Simulation summary

At the HSE06 level, D022 niobium trialuminide shows a unit cell volume of 125.8 Å³ and a number of formula units Z of 2.

According to HISS+SOC, Ra3CaO4 in Cmmm has a unit cell volume (Z = 2) of 330.8 Å³.

According to HSE06, gamma-CuTi-type AgTi has a unit cell volume of 69.06 Å³ and a number of formula units Z of 2.

At the PBEsol level, HfScTi5Zr in Amm2 shows a unit cell volume of 298.9 Å³ and a number of formula units Z of 2.

At the r2SCAN level, AsCa4ClS2 in I4/mmm shows a unit cell volume (Z = 2) of 389.8 Å³ and a volume per atom of 24.36 Å³.

According to r2SCAN+rVV10, MoNi2Rh in P4/mmm has a unit cell volume (Z = 1) of 49.62 Å³.

At the r2SCAN level, Au2Mn in C2/m shows a unit cell volume of 202.9 Å³, a number of atoms in the cell of 12 and a volume per atom of 16.91 Å³.

According to r2SCAN+D3(BJ), 2H-NbS2 in P63/mmc has a unit cell volume (6 atoms) of 115.0 Å³.

At the r2SCAN level, Ag3Zn4 in I4/mmm shows a unit cell volume of 215.5 Å³, a number of formula units Z of 2 and a volume per atom of 15.39 Å³.

At the rSCAN level, rock salt sodium fluoride shows a unit cell volume of 97.14 Å³, a number of formula units Z of 4 and a volume per atom of 12.14 Å³.

At the r2SCAN level, As2B5P3 in R3m shows a unit cell volume (hexagonal axes, 30 atoms) of 373.7 Å³ and a volume per atom of 12.46 Å³.

According to PBE+SOC, Ti in Im-3m has a unit cell volume (2 atoms) of 34.38 Å³.

At the r2SCAN+rVV10 level, germanium difluoride in P2_13 shows a unit cell volume (Z = 4) of 198.4 Å³ and a volume per atom of 16.53 Å³.

At the vdW-DF level, Li4Sc2BiSbS8 in P-1 shows a unit cell volume (16 atoms) of 330.9 Å³.

At the r2SCAN level, CsAlSn4Ge in I-4m2 shows a unit cell volume of 479.8 Å³, a number of atoms in the cell of 14 and a volume per atom of 34.27 Å³.

At the BEEF-vdW level, Al2NiRh in P4/mmm shows a unit cell volume of 52.20 Å³ and a number of formula units Z of 1.